DFT results

r2SCAN predicts that trigonal La₂Au₂GeIn (P3m1, trigonal) has a unit cell volume (Z = 1) of 151.6 Å³. r2SCAN gives Na2HgO2 (Fddd) a unit-cell volume (40 atoms) of 637.6 Å³. r2SCAN predicts that rhombohedral LiCaGaAsS (R3̄m, rhombohedral) has a unit cell volume (hexagonal axes) of 620.1 Å³ and a number of formula units Z of 6. PBEsol predicts that PbSnSTe (R3m) has a cell volume V (hexagonal axes, 12 atoms) of 336.0 Å³. HSE06 gives trigonal InAl₃N₂As₂ (P3m1, trigonal) a unit cell volume (8 atoms) of 139.8 Å³. LDA predicts that tetragonal tin magnesium oxide SnMgO₂ (P4mm, tetragonal) has a cell volume of 66.55 Å³, a number of atoms in the cell of 4 and a volume per atom of 16.64 Å³. r2SCAN predicts that tetragonal rubidium palladium hydride Rb₃Pd₂H₃ (I4/mmm, tetragonal) has a cell volume V of 366.7 Å³ and a number of atoms in the cell of 16. PET-OMAD-S (machine-learned potential) predicts that rhombohedral Ti₂CN (R3̄m, rhombohedral) has a unit cell volume (hexagonal axes) of 114.7 Å³ and a number of formula units Z of 3. MACE-MPA-0 (machine-learned potential) predicts that monoclinic intermetallic IrPd₃Ni (Cm, monoclinic) has a conventional cell volume (Z = 2) of 143.3 Å³. GFN1-xTB (tight binding) predicts that zinc-blende AlAs has a unit cell volume of 173.6 Å³ and a number of atoms in the cell of 8. PBE+D3(BJ) predicts that CuHgCl4 (P-4m2) has a volume of the unit cell of 153.4 Å³ and a number of atoms in the cell of 6. r2SCAN predicts that ZnO (P42/mnm) has a unit cell volume of 99.39 Å³ and a number of atoms in the cell of 8. r2SCAN+U gives Cu2FeF6 (P1) a cell volume V (Z = 3) of 313.5 Å³. PET-OMat-S (machine-learned potential) predicts that hexagonal lanthanum iron gallium germanide La₃FeGa₃Ge₂ (P6̄2m, hexagonal) has a cell volume V (Z = 1) of 199.4 Å³. vdW-DF2 gives tetragonal NaAlSiO₄ (I4̄, tetragonal) a volume of the unit cell of 194.0 Å³ and a number of formula units Z of 2. r2SCAN gives tetragonal vanadium silicide V₃Si (P4/mmm, tetragonal) a conventional cell volume (Z = 1) of 51.96 Å³.